DFT results

formula & space group & system & theory & remark & ΔH$_{f}$ [eV atom⁻¹] \\
\hline
CaLaCuSSe2 & Cmcm & - & WC & - & -1.7 \\
SrZn$_{2}$ & Imma, no. 74 & - & DFT-r2SCAN & - & -0.2 \\
BSiGeAs & I2$_{1}$2$_{1}$2$_{1}$, no. 24 & (1+1) SL & MS2 & doubtful: it includes the strain energy of another functional's geometry & 0.0 \\
ordered BaMg$_{0.5}$Hg$_{0.5}$PF & P-4m2, no. 115 & - & r²SCAN+rVV10 & - & -2.1 \\